| Crystal | Space group | Theory | Volume of the unit cell (hexagonal axes) [Å³] | Number of atoms in the cell |
|---|---|---|---|---|
| Rh4PdPt3O8 | R-3m | DFT (PBEsol) | 561.6 | 48 |